{"compound": "TiRhIrAl", "space_group": "P4mm", "system": "on the lattice of TiRhCoAl", "method": "PBEsol", "DOS within ~0.2 eV of EF [states/eV per atom]": 0.785, "mean Fermi speed [10⁵ m/s]": 3.074, "orientationally averaged unscreened plasma frequency [eV]": 4.374, "bare in-plane plasma frequency ωp,ab [eV]": 5.074, "unscreened plasma frequency along c [eV]": 2.429, "product of resistivity and electron mean free path, averaged over directions [10⁻¹⁶ Ω m²]": 10.19}
{"compound": "MoMnP₂", "space_group": "P-3m1, No. 164", "method": "r2SCAN", "DOS within ~0.2 eV of EF [states/eV per atom]": 0.470, "mean Fermi speed [10⁵ m/s]": 4.027, "spin polarization around the Fermi energy [%]": -4.41, "largest on-site spin moment [Bohr magnetons]": 2.376}
{"compound": "Ag₂InSn", "space_group": "P4/mmm, No. 123", "method": "PBEsol", "DOS within ~0.2 eV of EF [states/eV per atom]": 0.342, "mean Fermi speed [10⁵ m/s]": 11.25, "elastic constant C11 [GPa]": 97.51, "elastic constant C12 [GPa]": 63.03, "elastic constant C13 [GPa]": 66.02, "elastic constant C33 [GPa]": 106.7}
{"compound": "Ag₃Sn", "space_group": "P-3m1, No. 164", "method": "optB86b-vdW", "DOS within ~0.2 eV of EF [states/eV per atom]": 0.299, "mean Fermi speed [10⁵ m/s]": 11.18}
{"compound": "Sr2ZnReO6", "space_group": "Fm-3m", "method": "PBEsol", "DOS within ~0.2 eV of EF [states/eV per atom]": 0.430, "spin polarization around the Fermi energy [%]": 69.53, "largest on-site spin moment [Bohr magnetons]": 0.571}
{"compound": "rhombohedral elemental antimony", "space_group": "R-3m, No. 166", "system": "under an applied pressure of 0.5 GPa", "method": "WC", "remark": "doubtful", "DOS within ~0.2 eV of EF [states/eV per atom]": 0.092}
{"compound": "CaZrPd₄P₄", "space_group": "C2/m, No. 12", "system": "ε_biax = -1% in the (100) plane", "method": "LAK", "DOS within ~0.2 eV of EF [states/eV per atom]": 0.304}
{"compound": "yttrium monoarsenide", "space_group": "Fm-3m, No. 225", "system": "lattice parameters set to YSb values", "method": "PBE", "DOS within ~0.2 eV of EF [states/eV per atom]": 0.085}